Calculated properties

Within r²SCAN+rVV10, tetragonal Na9Ba10AgTe10F10 (P-4) is found to have a magnetic moment of 0.00 μB per formula unit.